Mn2VO5 [C2/c, No. 15] by r2SCAN => volume of the unit cell 389.1 Å³, number of atoms in the cell 32
BiSbSTe2 [Pm] by PBEsol => volume of the unit cell 305.4 Å³, number of atoms in the cell 10
BaYScO4 [Pnma, No. 62] by r2SCAN => volume of the unit cell (Z = 8) 818.7 Å³
TaMoN [P4/nmm, No. 129] by r2SCAN => volume of the unit cell (Z = 2) 73.99 Å³, volume per atom 12.33 Å³
Cd3HgS4 [R3m] by r2SCAN => volume of the unit cell (hexagonal axes) 613.1 Å³, number of formula units Z 3
ZnTl2 [I4/mcm] by PET-OMat-S (machine-learned potential) => volume of the unit cell (12 atoms) 312.6 Å³
KNaMgTe2 [Ima2, No. 46] by PBE => volume of the unit cell (20 atoms) 709.6 Å³
AuRhO2 [R-3m, No. 166] by r2SCAN => volume of the unit cell (hexagonal axes, Z = 3) 152.9 Å³, volume per atom 12.74 Å³
HfSeH2 [Pmn2_1, No. 31] by HSE06 => volume of the unit cell (Z = 2) 95.27 Å³, volume per atom 11.91 Å³
Zr6MnFe5 [Immm, No. 71] by r2SCAN => volume of the unit cell 409.4 Å³, number of atoms in the cell 24
Sn4As3 [R-3m, No. 166] by r2SCAN+rVV10 => volume of the unit cell (hexagonal axes) 524.6 Å³, number of atoms in the cell 21
Ga2Al4N3As3 [P3m1, No. 156] by PET-OMAD-S (machine-learned potential) => volume of the unit cell 193.8 Å³, number of formula units Z 1